Computed values

Task: estimate the r2SCAN result for KIn4 (I4/mmm).
Answer: cell volume V 299.6 Å³, number of atoms in the cell 10 and volume per atom 29.96 Å³

Task: estimate the PBEsol result for Cr2Fe5 (I4/mmm, #139).
Answer: cell volume V 153.0 Å³, number of atoms in the cell 14 and volume per atom 10.93 Å³

Q: What does PET-MAD-S 1.6 (machine-learned potential) give for L11 CuPt (R-3m, #166)?
A: The cell volume V (hexagonal axes) is 81.61 Å³ and the number of formula units Z is 3.

Task: estimate the LDA result for AlGaN2 (Cm, #8).
Answer: cell volume V 255.2 Å³ and number of formula units Z 6

Q: What does r2SCAN+rVV10 give for Co2Se5Y2 (Cm, #8)?
A: The cell volume V (108 atoms) is 2701 Å³.

Task: estimate the r2SCAN result for HNaPd (P2_13, #198).
Answer: cell volume V (12 atoms) 154.1 Å³

Q: What does r2SCAN0 give for cubic La2O3 (Ia-3, #206)?
A: The cell volume V (80 atoms) is 1460 Å³ and the volume per atom is 18.25 Å³.

Task: estimate the SevenNet-l3i5 (machine-learned potential) result for spinel ZnIn2O4 (Fd-3m).
Answer: cell volume V 743.9 Å³ and number of atoms in the cell 56

Task: estimate the HSE12 result for As2Lu6PSb3 (C2/m, #12).
Answer: cell volume V 607.2 Å³ and number of atoms in the cell 24

Q: What does SevenNet-l3i5 (machine-learned potential) give for Cd2SeTe (P2, #3)?
A: The cell volume V is 351.2 Å³, the number of atoms in the cell is 12 and the volume per atom is 29.27 Å³.

Task: estimate the r2SCAN result for Pd4AgSb (C2/m).
Answer: cell volume V (Z = 2) 193.9 Å³

Task: estimate the PBEsol result for La3N5Sc2 (C2/m, #12).
Answer: cell volume V 305.9 Å³, number of atoms in the cell 20 and volume per atom 15.29 Å³